First-principles data

With SCAN, we obtain for B20 RuGe a cell volume (8 atoms) of 112.5 Å³. Calculations on monoclinic SiP₂N₄S [P2₁, #4] with r2SCAN+rVV10 yield a unit cell volume (Z = 4) of 409.6 Å³. With r²SCAN, we obtain for tetragonal BaIrZn₂Ga [P4/mmm, #123] a unit cell volume (Z = 1) of 114.8 Å³ and a volume per atom of 22.97 Å³. With GGA-PBE, we obtain for CsCl-type MgPd [Pm3̄m, #221] a cell volume V of 33.14 Å³ and a number of formula units Z of 1. With r2SCAN+U, we obtain for CeYb4O5 [I4/m] a volume of the conventional unit cell of 282.2 Å³ and a number of atoms in the cell of 20. Calculations on cubic AgCu₃V₄O₁₂ [Im3̄, #204] with r2SCAN+U yield a cell volume (Z = 2) of 384.4 Å³. With r²SCAN, we obtain for orthorhombic potassium bifluoride (KHF₂) [Fmm2, #42] a unit cell volume (64 atoms) of 865.9 Å³. With HSE, we obtain for tetragonal Mo₈CP₃ [P422, #89] a volume of the conventional unit cell (12 atoms) of 159.7 Å³. With r²SCAN, we obtain for hexagonal K₂Zn₂AlAs₃ [P6₃mc, #186] a conventional cell volume of 395.5 Å³, a number of formula units Z of 2 and a volume per atom of 24.72 Å³. Calculations on La17LuBi6O36 [P1] with r2SCANh yield a volume of the conventional unit cell (Z = 1) of 1071 Å³. With GGA-PBEsol, we obtain for CaPo [Fm-3m] a volume of the conventional unit cell (Z = 4) of 269.2 Å³ and a volume per atom of 33.65 Å³. With SevenNet-0 (machine-learned potential), we obtain for hexagonal PtTe [P6₃/mmc, #194] a cell volume V (4 atoms) of 89.39 Å³. With GGA-PBEsol, we obtain for tetragonal Zr₃Rh₂In₂ [I4/mmm, #139] a unit cell volume (Z = 2) of 271.9 Å³ and a volume per atom of 19.42 Å³. With HSE, we obtain for monoclinic Ca₂V₃O₈ [C2/m, #12] a cell volume of 311.5 Å³, a number of atoms in the cell of 26 and a volume per atom of 11.98 Å³. Calculations on monoclinic In₃Ga₄Sb₆As [Cm, #8] with PET-OMat-S (machine-learned potential) yield a cell volume V of 886.7 Å³ and a number of formula units Z of 2. Calculations on B2 NiSi [Pm-3m] with PW91 yield a cell volume (2 atoms) of 23.02 Å³ and a volume per atom of 11.51 Å³. Calculations on rhombohedral Ga₄NAs₂Sb [R3m, #160] with PET-OMat-S (machine-learned potential) yield a unit cell volume (hexagonal axes, 24 atoms) of 530.9 Å³. Calculations on monoclinic La₄AlPt₃Ge₄ [C2, #5] with r²SCAN yield a volume of the conventional unit cell of 558.8 Å³ and a number of formula units Z of 2. With r2SCAN+rVV10, we obtain for orthorhombic KTmZrSe₄ [Pnma, #62] a cell volume of 740.3 Å³ and a number of atoms in the cell of 28. With r²SCAN, we obtain for trigonal TiTaCr [P3m1, #156] a cell volume V of 1093 Å³ and a number of atoms in the cell of 69. With MACE-MPA-0+D3(BJ) (machine-learned potential), we obtain for monoclinic Y₂Sc₃InN₆ [Cm, #8] a cell volume (24 atoms) of 300.3 Å³. With r²SCAN, we obtain for Zr2NbGe2 [P4/mbm] a volume of the conventional unit cell of 185.0 Å³, a number of atoms in the cell of 10 and a volume per atom of 18.50 Å³. Calculations on monoclinic CdZn₂Sb₃ [P2₁/c, #14] with r²SCAN yield a cell volume of 655.0 Å³ and a number of atoms in the cell of 24. With r²SCAN, we obtain for BaPd2Al5 [Immm] a cell volume V (Z = 2) of 317.6 Å³.